According to r2SCAN+rVV10, P63mc AlN(10-10) on P42/mnm RuO2(110) (remark: this method missed its lab check) has an out-of-plane static ε_r of the film of 7.89. At the r2SCAN level, Ag₂BaSiSe₄ in I4̄2m (+1.5% (001) biaxial strain, out-of-plane dimension fixed) (remark: without LO-TO splitting) shows a top zone-centre optical mode of 398 cm⁻¹. At the r2SCAN level, the Nb-Pd-Au compound Nb₅Pd₄Au in P4/mmm shows a density of states at the Fermi energy including spin-orbit interaction of 0.72 per eV per atom. At the r2SCAN shifted to the HSE06 gap level, ZnCu₂GeSe₂S₂ in Pmn2₁ shows a refractive index n_a at 589 nm of 2.96, a refractive index n along [010] at λ = 589 nm of 3.15 and a real part of the refractive index for E ∥ c at 589 nm of 3.14.